Computed values

Q: What does r2SCAN+rVV10 give for Cs2RbTlCl4 (P2/m)?
A: The electric field gradient Vzz at Rb is 1.78 ×10²¹ V/m², the η of the EFG at Rb is 0.23, the magnitude of the Rb quadrupole coupling constant is 5.73 MHz, the position of the highest-frequency peak in the rubidium NQR spectrum is 2.89 MHz, the electric field gradient Vzz at Tl is 2.10 ×10²¹ V/m² and the η of the EFG at Tl is 0.09.

Task: estimate the DFT (r2SCAN) result for YSF (C2/m).
Answer: electric field gradient Vzz at Y -1.96 ×10²¹ V/m², η of the EFG at Y 0.55, electric field gradient Vzz at S -1.29 ×10²¹ V/m², η of the EFG at S 0.39, magnitude of the S quadrupole coupling constant 2.17 MHz and position of the highest-frequency peak in the sulfur NQR spectrum 1.11 MHz

Q: What does DFT (r2SCAN) give for Y3Sc2Ag3 (Immm)?
A: The electric field gradient Vzz at Sc is 2.77 ×10²¹ V/m², the η of the EFG at Sc is 0.44, the magnitude of the Sc quadrupole coupling constant is 14.8 MHz and the position of the highest-frequency peak in the scandium NQR spectrum is 3.10 MHz.

Q: What does r2SCAN+rVV10 give for C8H12ClN3O3S (P2_1)?
A: The electric field gradient Vzz at S is -26.7 ×10²¹ V/m², the η of the EFG at S is 0.60, the magnitude of the S quadrupole coupling constant is 44.8 MHz, the position of the highest-frequency peak in the sulfur NQR spectrum is 23.7 MHz, the electric field gradient Vzz at Cl is -3.55 ×10²¹ V/m² and the η of the EFG at Cl is 0.27.

Task: estimate the r2SCAN+rVV10 result for K4RhSbCl12 (P4/mmm).
Answer: electric field gradient Vzz at K -0.65 ×10²¹ V/m², η of the EFG at K 0.01, magnitude of the K quadrupole coupling constant 0.955 MHz, position of the highest-frequency peak in the potassium NQR spectrum 0.477 MHz, electric field gradient Vzz at Rh 0.28 ×10²¹ V/m² and η of the EFG at Rh 0.00

Task: estimate the r2SCAN+rVV10 result for La4GePS2 (P2/m).
Answer: electric field gradient Vzz at Ge 0.75 ×10²¹ V/m², η of the EFG at Ge 0.10, magnitude of the Ge quadrupole coupling constant 3.56 MHz, position of the highest-frequency peak in the germanium NQR spectrum 0.593 MHz, electric field gradient Vzz at P 0.74 ×10²¹ V/m² and η of the EFG at P 0.50

Task: estimate the r2SCAN+U result for RbPu3O9 (P-1).
Answer: electric field gradient Vzz at Rb 2.70 ×10²¹ V/m², η of the EFG at Rb 0.26, magnitude of the Rb quadrupole coupling constant 8.70 MHz and position of the highest-frequency peak in the rubidium NQR spectrum 4.40 MHz

Task: estimate the DFT (r2SCAN) result for Mn6FePt (P4/mmm).
Answer: electric field gradient Vzz at Fe 4.94 ×10²¹ V/m² and η of the EFG at Fe 0.00